First-principles data

We ran r2SCAN on HoTm2YN4 (space group P2/m) (remark: 4f levels left out) and found that its energy above hull is 6 meV/atom and its density is 9.56 g/cm³. We ran r2SCAN on LaAgP4O12 (space group P21/c, #14) and found that its energy above hull is 0.0 meV/atom, its cohesive energy is 5.48 eV/atom and its density is 3.83 g/cm³. We ran r2SCAN+rVV10 on KPbSnCl5 (space group C2/c, #15) and found that its energy above hull is 89 meV/atom, its cohesive energy is 3.27 eV/atom, its density is 3.49 g/cm³ and its formation energy with spin-orbit coupling is -1.470 eV/atom. When Ca6TiO8 (space group Fm-3m, #225) is calculated with r2SCAN, the energy above hull is 15 meV/atom, the cohesive energy is 5.94 eV/atom and the density is 3.31 g/cm³.